r2SCAN, with a core hole gives Sc3ZrAu4 (Im-3m) (element: Au) a site-averaged gold 4f7/2 XPS binding energy calculated with a core hole of 84.78 eV and a span of 4f7/2 XPS binding energies over all gold sites of 0.00 eV.